With RPBE, we obtain for ordered Hf<sub>0.5</sub>Zr<sub>0.5</sub>GeO<sub>4</sub> (Cm, #8) (keeping the HfZrTi<sub>2</sub>O<sub>8</sub> lattice) (remark: doubtful) a hole mass (harmonic mean over directions) of 4.467 m_e. Calculations on Al2SbAs (P-4m2) (1 + 1 superlattice) with mBJ yield a hole mass (harmonic mean over directions) of 0.255 m_e. In experiments on ZnS (F-43m), the hole mass is 0.59 m_e (zincblende, 300 K). Calculations on zinc-blende ZnS (F-43m, #216) with DFT-PBE yield a hole mass (harmonic mean over directions) of 0.364 m_e. Calculations on NaBa<sub>4</sub>Sb<sub>3</sub>O (I4/mcm, #140) with DFT-r2SCAN yield a hole mass (harmonic mean over directions) of 0.730 m_e. With DFT-PBE, we obtain for ordered Cd<sub>0.5</sub>Zn<sub>0.5</sub>S (P-4m2, #115) a hole mass (harmonic mean over directions) of 0.324 m_e. With PBE+rVV10L, we obtain for InBPSb (R3m, #160) a hole mass (harmonic mean over directions) of 0.137 m_e. With WC, we obtain for ordered CdS<sub>0.5</sub>Se<sub>0.5</sub> (P-4m2, #115) (under biaxial strain of -0.8% in the (001) plane) a hole mass (harmonic mean over directions) of 0.175 m_e. With revPBE+D3(BJ), we obtain for La<sub>4</sub>CuInO<sub>8</sub> (lanthanum copper indium oxide) (C2/m, #12) (remark: doubtful: the gap is so narrow that the bands may be inverted) a hole mass (harmonic mean over directions) of 1.094 m_e. With GLLB-SC, we obtain for ordered Mg<sub>0.5</sub>Zn<sub>0.5</sub>Se (R-3m, #166) (remark: doubtful) a hole mass (harmonic mean over directions) of 0.583 m_e. Calculations on K<sub>2</sub>MgI<sub>4</sub> (potassium magnesium iodide) (I4/mmm, #139) with DFT-r2SCAN yield a hole mass (harmonic mean over directions) of 1.257 m_e. With DFT-PBE, we obtain for antifluorite K<sub>2</sub>Te (under biaxial strain of +2% in the (001) plane) (remark: doubtful) a hole mass (harmonic mean over directions) of 2.342 m_e. Calculations on NaCl-type CaSe (under 1 GPa pressure) with PBEsol+D3 yield a hole mass (harmonic mean over directions) of 0.363 m_e.